Q: What does r²SCAN+rVV10 give for Tl2AgCuS2 (Ibam)?
A: The distance to the convex hull is 31 meV per atom, the cohesion energy is 3.32 eV per atom, the mass per unit volume is 8.18 g cm⁻³ and the ΔHf (incl. SOC) is -0.247 eV per atom.

Q: What does r2SCAN give for RbSiH5 (Ima2)?
A: The distance to the convex hull is 38 meV per atom, the cohesion energy is 2.57 eV per atom and the mass per unit volume is 2.08 g cm⁻³.

Q: What does r²SCAN+rVV10 give for Cs2UTe3 (C2/m)?
A: The distance to the convex hull is 31 meV per atom, the cohesion energy is 3.72 eV per atom, the mass per unit volume is 5.62 g cm⁻³ and the ΔHf (incl. SOC) is -1.202 eV per atom.

Task: estimate the r²SCAN+rVV10 result for SrYAuTe3 (Pnma).
Answer: distance to the convex hull 11 meV per atom, cohesion energy 4.32 eV per atom, mass per unit volume 6.92 g cm⁻³ and ΔHf (incl. SOC) -1.376 eV per atom